Calculated properties

We ran r²SCAN+rVV10 with HSE06 band edges on a substitutional O impurity at the Cl site (O_Cl) in SiS2-type beryllium chloride and found that its emission FWHM at 300 K for electron capture in charge state 0 is 0.83 eV. We ran DFT-r2SCAN on CuNi2Co3S8 in R3m, no. 160 and found that its inverse volume compressibility is 114 GPa.